First-principles data

| Crystal | Space group | Theory | Mean atomic volume [Å³/atom] |
|---|---|---|---|
| Cs4SeS | P4/mmm | r2SCAN+rVV10 | 46.1 |